We ran DFT (PBE) on tetragonal In4Co15Ge in P4/mmm (remark: another spin order may be lower) and found that its total spin moment per formula unit is 19.26 μB.
We ran DFT (r2SCAN) on monoclinic Mn4Ni3CoO12 in C2/m (remark: another spin order may be lower) and found that its net magnetic moment per formula unit is 3.0 μB.
We ran DFT (r2SCAN) on tetragonal PtTaTi2 in P4_2/mmc and found that its total magnetic moment per formula unit is 0.00 μB.
When rhombohedral InAuLi6 in R-3m is calculated with r2SCAN+rVV10, the magnetic moment is 0.00 μB per formula unit.
When tetragonal Ta5Sb4 in I4/m is calculated with DFT (r2SCAN), the total spin moment per formula unit is 0.00 μB.
We ran DFT (r2SCAN) on hexagonal CoCa3N3 in P6_3/m and found that its total spin moment is 0.00 μB/formula unit.
We ran hybrid DFT (HSE06) on Tl2Ti4O9 in C2/m and found that its total magnetic moment is 0.00 μB/formula unit.
We ran DFT (PBEsol) on hexagonal Cu2Ni7 in P-62m (remark: another spin order may be lower) and found that its net magnetic moment is 3.63 μB per formula unit.